Computed values

1. K3H2Cl (P-3m1, #164): r2SCAN+rVV10 ΔE_hull 13 meV/atom, crystal binding energy relative to isolated atoms 2.41 eV/atom, crystal density 1.71 g/cm3